Simulation summary

According to hybrid DFT (HSE06), orthorhombic BaC5K3N3 [No. 38] has a computed smallest direct gap of 4.02 eV.

According to hybrid DFT (HSE06), tetragonal CuGa2PSe2 [No. 119] has a computed smallest direct gap of 1.28 eV, a ρ of 5.03 g/cm^3 and a ΔE vs. competing phases of 11 meV/atom.

According to hybrid DFT (HSE06), trigonal AlN4Nb2Sc [No. 164] has a computed smallest direct gap of 1.01 eV.

According to DFT (r2SCAN), tetragonal CoCuK2O4 [No. 82] has a computed smallest direct gap of 0.83 eV.

At the hybrid DFT (HSE06) level, monoclinic Cl2HfN2Ti [No. 10] shows a computed smallest direct gap of 2.78 eV.

At the hybrid DFT (HSE06) level, cubic cesium tetrathioantimonate [No. 217] shows a computed smallest direct gap of 3.46 eV.

According to hybrid DFT (HSE06), orthorhombic Be2I7Li3 [No. 64] has a computed smallest direct gap of 4.45 eV and a computed electronic band gap Eg with SOC included of 4.09 eV.

According to hybrid DFT (HSE06), Ca2TiSiO6 [P21/c] has a computed smallest direct gap of 4.44 eV.